Mg3ZnO4 (magnesium zinc oxide) (Pmmm, orthorhombic)
functional: r2SCAN
EFG tensor eigenvalue V_zz for Zn: 0.44 ×10²¹ V/m²
electric field gradient asymmetry η at the zinc nucleus: 0.63
magnitude of the Zn quadrupole coupling constant: 1.31 MHz
highest NQR transition frequency for Zn: 0.367 MHz

KNaHfS3 (C2/m)
functional: r2SCAN
EFG tensor eigenvalue V_zz for K: -2.06 ×10²¹ V/m²
electric field gradient asymmetry η at the potassium nucleus: 0.24
magnitude of the K quadrupole coupling constant: 3.01 MHz
highest NQR transition frequency for K: 1.52 MHz
EFG tensor eigenvalue V_zz for Hf: -2.13 ×10²¹ V/m²
electric field gradient asymmetry η at the hafnium nucleus: 0.09

CaScSn (P4/nmm)
functional: r2SCAN
EFG tensor eigenvalue V_zz for Ca: -0.79 ×10²¹ V/m²
electric field gradient asymmetry η at the calcium nucleus: 0.00
magnitude of the Ca quadrupole coupling constant: 0.782 MHz
highest NQR transition frequency for Ca: 0.168 MHz
EFG tensor eigenvalue V_zz for Sc: 0.79 ×10²¹ V/m²
electric field gradient asymmetry η at the scandium nucleus: 0.00

LiB2N2H11 (P21/c, monoclinic)
functional: r2SCAN+rVV10
EFG tensor eigenvalue V_zz for Li: -0.24 ×10²¹ V/m²
electric field gradient asymmetry η at the lithium nucleus: 0.27
magnitude of the Li quadrupole coupling constant: 0.234 MHz
highest NQR transition frequency for Li: 0.118 MHz

Mg4Au2Zn intermetallic (R-3m, rhombohedral)
functional: r2SCAN
EFG tensor eigenvalue V_zz for Zn: -0.05 ×10²¹ V/m²
electric field gradient asymmetry η at the zinc nucleus: 0.00
magnitude of the Zn quadrupole coupling constant: 0.147 MHz
highest NQR transition frequency for Zn: 0.044 MHz

CaGeS2 (Pmc21, orthorhombic)
functional: r2SCAN
EFG tensor eigenvalue V_zz for Ca: 1.83 ×10²¹ V/m²
electric field gradient asymmetry η at the calcium nucleus: 0.50
magnitude of the Ca quadrupole coupling constant: 1.81 MHz
highest NQR transition frequency for Ca: 0.377 MHz
EFG tensor eigenvalue V_zz for Ge: -13.1 ×10²¹ V/m²
electric field gradient asymmetry η at the germanium nucleus: 0.06

Cs2TiP4O13 (P-1, triclinic)
functional: r2SCAN
EFG tensor eigenvalue V_zz for Ti: -2.51 ×10²¹ V/m²
electric field gradient asymmetry η at the titanium nucleus: 0.77
magnitude of the Ti quadrupole coupling constant: 15.0 MHz
highest NQR transition frequency for Ti: 3.00 MHz

K2NiTiSe4 (potassium nickel titanium selenide) (C2/c, monoclinic)
functional: r2SCAN+rVV10
EFG tensor eigenvalue V_zz for Ni: 7.72 ×10²¹ V/m²
electric field gradient asymmetry η at the nickel nucleus: 0.09
magnitude of the Ni quadrupole coupling constant: 30.3 MHz
highest NQR transition frequency for Ni: 15.1 MHz
EFG tensor eigenvalue V_zz for Ti: -1.83 ×10²¹ V/m²
electric field gradient asymmetry η at the titanium nucleus: 0.72

TiV2O4 (titanium vanadium oxide) (Fd-3m, cubic)
functional: r2SCAN+U
EFG tensor eigenvalue V_zz for Ti: 0.84 ×10²¹ V/m²
electric field gradient asymmetry η at the titanium nucleus: 0.11
magnitude of the Ti quadrupole coupling constant: 5.03 MHz
highest NQR transition frequency for Ti: 1.08 MHz
EFG tensor eigenvalue V_zz for V: -0.083 ×10²¹ V/m²
electric field gradient asymmetry η at the vanadium nucleus: 0.64

Ti2Se3 (R-3c)
functional: r2SCAN
EFG tensor eigenvalue V_zz for Ti: -1.43 ×10²¹ V/m²
electric field gradient asymmetry η at the titanium nucleus: 0.00
magnitude of the Ti quadrupole coupling constant: 8.57 MHz
highest NQR transition frequency for Ti: 1.84 MHz
EFG tensor eigenvalue V_zz for Se: -5.12 ×10²¹ V/m²
electric field gradient asymmetry η at the selenium nucleus: 0.06

KBa3NbO6 (R-3c)
functional: r2SCAN
EFG tensor eigenvalue V_zz for O: -0.89 ×10²¹ V/m²
electric field gradient asymmetry η at the oxygen nucleus: 0.72
magnitude of the O quadrupole coupling constant: 0.549 MHz
highest NQR transition frequency for O: 0.152 MHz

Pa2O2Se2S (R-3m)
functional: r2SCAN+rVV10
EFG tensor eigenvalue V_zz for S: 3.62 ×10²¹ V/m²
electric field gradient asymmetry η at the sulfur nucleus: 0.00
magnitude of the S quadrupole coupling constant: 6.07 MHz
highest NQR transition frequency for S: 3.04 MHz

Hf3Si2 (hafnium silicide) (P4/mbm, tetragonal)
functional: r2SCAN
EFG tensor eigenvalue V_zz for Si: 1.97 ×10²¹ V/m²
electric field gradient asymmetry η at the silicon nucleus: 0.26

Ce2W2N5H (Amm2, orthorhombic)
functional: r2SCAN
EFG tensor eigenvalue V_zz for W: 34.4 ×10²¹ V/m²
electric field gradient asymmetry η at the tungsten nucleus: 0.06
EFG tensor eigenvalue V_zz for H: 0.68 ×10²¹ V/m²
electric field gradient asymmetry η at the hydrogen nucleus: 0.01
magnitude of the H quadrupole coupling constant: 0.047 MHz
highest NQR transition frequency for H: 0.035 MHz

Na2HgPb intermetallic (Cmcm, orthorhombic)
functional: r2SCAN
EFG tensor eigenvalue V_zz for Na: -0.57 ×10²¹ V/m²
electric field gradient asymmetry η at the sodium nucleus: 0.64
magnitude of the Na quadrupole coupling constant: 1.44 MHz
highest NQR transition frequency for Na: 0.769 MHz
EFG tensor eigenvalue V_zz for Pb: -32.5 ×10²¹ V/m²
electric field gradient asymmetry η at the lead nucleus: 0.39

SrAu2Zn intermetallic (Pnma, orthorhombic)
functional: r2SCAN
EFG tensor eigenvalue V_zz for Sr: -3.01 ×10²¹ V/m²
electric field gradient asymmetry η at the strontium nucleus: 0.87
magnitude of the Sr quadrupole coupling constant: 22.2 MHz
highest NQR transition frequency for Sr: 3.46 MHz
EFG tensor eigenvalue V_zz for Zn: 5.30 ×10²¹ V/m²
electric field gradient asymmetry η at the zinc nucleus: 0.13

Na3CeI4Br2 (C2, monoclinic)
functional: r2SCAN+U
EFG tensor eigenvalue V_zz for Br: 7.85 ×10²¹ V/m²
electric field gradient asymmetry η at the bromine nucleus: 0.25
magnitude of the Br quadrupole coupling constant: 58.6 MHz
highest NQR transition frequency for Br: 29.6 MHz

ScMg2Pt2 intermetallic (Pmmn, orthorhombic)
functional: r2SCAN
EFG tensor eigenvalue V_zz for Sc: 1.77 ×10²¹ V/m²
electric field gradient asymmetry η at the scandium nucleus: 0.95
magnitude of the Sc quadrupole coupling constant: 9.41 MHz
highest NQR transition frequency for Sc: 1.82 MHz

CrNi2Rh5 (I4/mmm)
functional: r2SCAN
EFG tensor eigenvalue V_zz for Cr: -0.44 ×10²¹ V/m²
electric field gradient asymmetry η at the chromium nucleus: 0.00
magnitude of the Cr quadrupole coupling constant: 1.60 MHz
highest NQR transition frequency for Cr: 0.801 MHz
EFG tensor eigenvalue V_zz for Ni: -1.72 ×10²¹ V/m²
electric field gradient asymmetry η at the nickel nucleus: 0.00

Sr3Cu2Al9 intermetallic (Immm, orthorhombic)
functional: r2SCAN
EFG tensor eigenvalue V_zz for Cu: -0.84 ×10²¹ V/m²
electric field gradient asymmetry η at the copper nucleus: 0.29
magnitude of the Cu quadrupole coupling constant: 4.47 MHz
highest NQR transition frequency for Cu: 2.27 MHz

Sc2MgPd2Zn2 intermetallic (C2/m, monoclinic)
functional: r2SCAN
EFG tensor eigenvalue V_zz for Sc: -2.09 ×10²¹ V/m²
electric field gradient asymmetry η at the scandium nucleus: 0.12
magnitude of the Sc quadrupole coupling constant: 11.1 MHz
highest NQR transition frequency for Sc: 2.37 MHz
EFG tensor eigenvalue V_zz for Mg: 2.92 ×10²¹ V/m²
electric field gradient asymmetry η at the magnesium nucleus: 0.23

orthorhombic In2W3O12
functional: r2SCAN
EFG tensor eigenvalue V_zz for In: 1.11 ×10²¹ V/m²
electric field gradient asymmetry η at the indium nucleus: 0.11
magnitude of the In quadrupole coupling constant: 20.7 MHz
highest NQR transition frequency for In: 3.44 MHz

Ba2Pd3Zn5 intermetallic (Ibam, orthorhombic)
functional: r2SCAN
EFG tensor eigenvalue V_zz for Ba: -0.63 ×10²¹ V/m²
electric field gradient asymmetry η at the barium nucleus: 0.69
magnitude of the Ba quadrupole coupling constant: 3.59 MHz
highest NQR transition frequency for Ba: 1.93 MHz

RbSn2MoF8 (rubidium tin molybdenum fluoride) (P-1, triclinic)
functional: r2SCAN+U
EFG tensor eigenvalue V_zz for Mo: 9.73 ×10²¹ V/m²
electric field gradient asymmetry η at the molybdenum nucleus: 0.18
magnitude of the Mo quadrupole coupling constant: 5.18 MHz
highest NQR transition frequency for Mo: 1.54 MHz